Simulation summary

NiIr2Si6 [Immm] by PBEsol → volume 15 Å³ per atom